With r2SCAN+rVV10, we obtain for Ba2NpS4 (space group Pbam) a barycentre of the filled part of the S 3p band referenced to the valence band edge E_v of -1.90 eV.
With r2SCAN+SOC, we obtain for the point defect Si_Ge^{0} (site 3 of 6) in ordered Ge0.75Si0.25 (space group R3m) (Ge-rich case, periodic cell with 72 atoms) (remark: doubtful: it includes the strain energy of another functional's geometry) a formation energy of -0.07 eV.
With r²SCAN, we obtain for AcGd3O16V4 (space group C222) a μ_0M_s of 0.24 T.
Calculations on HfK3S8Sc3 (space group R-3m) with r2SCAN shifted to the HSE06 gap yield a long-wavelength refractive index of 2.29, a high-frequency dielectric constant of 5.24, a real part of the complex refractive index at 589 nm of 2.44, a zero-frequency electronic birefringence Δn(0) of 0.193, a birefringence (λ = 589 nm) of 0.269 and a direct absorption onset at α = 1 μm⁻¹ of 3.37 eV.
With r²SCAN, we obtain for BaCa2MoN4 (space group Pmn21) a formation energy from the elements of -1.13 eV atom⁻¹.
With r²SCAN, we obtain for Al13Ca7 (space group P-3m1) a mean atomic volume of 22.1 Å³/atom.
With r2SCAN + SOC, we obtain for holes in Ag2BeS4Sn (space group I-42m) (remark: The undoped crystal's own electrons and holes change the coefficient by 10 μV/K or more up to 10¹⁹ per cm³ at 900 K, and the second set's often at heavier doping and lower temperature too. Those values, of which some even have their sign reversed, hang on the gap, and on giving electrons and holes the same relaxation time. r2SCAN usually makes a gap too narrow. HSE06 gives these bands a gap of 1.45 eV) a S at carrier concentration 1e+18 cm⁻³ and T = 300 K of 599 μV/K, a S at carrier concentration 1e+19 cm⁻³ and T = 300 K of 403 μV/K, a S at carrier concentration 1e+20 cm⁻³ and T = 300 K of 221 μV/K and a S at carrier concentration 1e+21 cm⁻³ and T = 300 K of 88 μV/K.
Calculations on NS3Y4 (space group I4/mmm) with r²SCAN yield a computed bandgap of 0.00 eV.
With rev-vdW-DF2, we obtain for Hg2Mn2SeTe3 (space group P3m1) (remark: not the ground state) a net magnetic moment μ of 1.24 Bohr magnetons per atom.
Calculations on Ba vacancy in BaSr3F8 (space group Pm-3m) (in the growth that favours it most) with r2SCAN with HSE06 band edges (remark: further charges may be stable) yield a defect formation energy at the valence band maximum (q = -1) of 4.45 eV and a defect formation energy at the valence band maximum (q = -2) of 7.68 eV.
Calculations on Al2MgSrZn2 (space group P-3m1) with r²SCAN yield a η_Q(Zn) of 0.00, an abs(C_Q) for Zn of 13.7 MHz, a highest zero-field quadrupole resonance frequency of the Zn nuclei of 4.12 MHz, a V_zz(Al) of 2.41 ×10²¹ V/m², a η_Q(Al) of 0.00 and an abs(C_Q) for Al of 8.56 MHz.
Calculations on Mg3O2Se (space group Immm) with HLE17 (remark: doubtful) yield a m_h* (harmonic average over directions) of 0.538 mₑ.